DFT results

Task: estimate the DFT (r2SCAN) result for trigonal Ba10(PO4)6S (P-3, trigonal).
Answer: number of 5p electrons per barium atom in filled states 5.9, DOS-weighted average of E − E_VBM over occupied Ba 5p states -11.39 eV, number of 3p electrons per phosphorus atom in filled states 1.1, DOS-weighted average of E − E_VBM over occupied P 3p states -5.60 eV, number of 2p electrons per oxygen atom in filled states 5.2 and DOS-weighted average of E − E_VBM over occupied O 2p states -3.35 eV

Q: What does DFT (r2SCAN) give for trigonal Sr3Al3Ge2SbO14 (P321, trigonal)?
A: The E_form is -2.77 eV per atom.

Task: estimate the r2SCAN+rVV10 result for a (001)-oriented surface of triclinic Sb8Se9S3 (P-1, triclinic) (2 Se termination above 2 Sb and Se, from the bulk band edges).
Answer: conduction band minimum below the vacuum level 4.22 eV

Q: What does DFT (r2SCAN) give for orthorhombic Pd-Ag compound Pd3Ag (Cmmm, orthorhombic)?
A: The EPC constant λ is 0.257 and the average distance an electron travels between collisions at 300 K is 11.60 nm.

Task: estimate the r2SCAN+rVV10 shifted to the HSE06 gap result for monoclinic cesium neptunium chloride (Cs3NpCl6) (C2/m, monoclinic).
Answer: direct absorption edge (α = 1 μm⁻¹) 4.83 eV, calculated absorption onset energy minus bandgap 1.13 eV, direct absorption edge (α = 10 μm⁻¹) 5.05 eV, α_direct at λ = 589 nm 0.00 per μm and ideal solar cell efficiency η (thickness L = 0.5 μm, direct absorption) 0.0 %

Task: estimate the r2SCAN+rVV10 result for monoclinic barium calcium lanthanum selenide (BaCaLa2Se4) (P2/m, monoclinic).
Answer: mean Bader charge on barium atoms 1.28 e, mean Bader charge on calcium atoms 1.47 e, mean Bader charge on lanthanum atoms 1.62 e and mean Bader charge on selenium atoms -1.50 e

Q: What does r2SCAN+rVV10 give for tetragonal magnesium mercury selenide (Mg3Hg2Se5) (I-4m2, tetragonal)?
A: The conduction-band effective mass is 0.16 m0.

Task: estimate the r2SCAN+rVV10 result for trigonal Pu2H2I3Br (P3m1, trigonal).
Answer: electron DOS effective mass 9.6 m0, NC (300 K) 7.4e+20 cm⁻³, ΔE to next CB (same spin) 0.01 eV, density of states effective mass of holes 27 m0, hole effective density of states (Nv) at 300 K 3.5e+21 cm⁻³ and energy offset ΔE to the next same-spin valence band 0.01 eV